Simulation summary

optB86b-vdW gives Cs₃STeTl (P2₁/m) a unit cell volume of 487.0 Å³ and a number of formula units Z of 2.
rigid-ion Morse (force field) predicts that Sr2ZrSnO6 (P4/mmm) has a unit cell volume (10 atoms) of 139.3 Å³.